Within vdW-DF3-opt2, hcp yttrium (P6<sub>3</sub>/mmc) is found to have a cell volume V (2 atoms) of 63.32 Å³ and a volume per atom of 31.66 Å³.
PbIrRh3Dy (R3m, #160) was studied in r2SCAN, where its unit cell volume (hexagonal axes) equals 314.8 Å³, its number of atoms in the cell equals 18 and its volume per atom equals 17.49 Å³.
Within r2SCAN, CaYOF<sub>3</sub> (R3m) is found to have a unit cell volume (hexagonal axes, 18 atoms) of 237.1 Å³.
In<sub>4</sub>Cd<sub>3</sub> (R-3m) was studied in LDA (remark: doubtful: it relaxed to a cell whose proportions differ from the given one's by over 8%), where its volume of the conventional unit cell (hexagonal axes, Z = 3) equals 485.8 Å³.